First-principles data

Pd$_{2}$Ni$_{7}$ (space group P$\bar{6}$2m) by PBEsol+SOC (remark: another spin order may be lower) → net moment 5.23 μB/formula unit
Mg2Rh2Hg (space group Cmcm) by LDA → net moment 0.00 μB/formula unit
PdMn$_{2}$SSe$_{2}$ (space group P3m1) by r2SCAN (remark: another spin order may be lower) → net moment 8.00 μB/formula unit
Pd$_{3}$Hf$_{2}$ (space group P4/mmm) by r2SCAN → net moment 0.00 μB/formula unit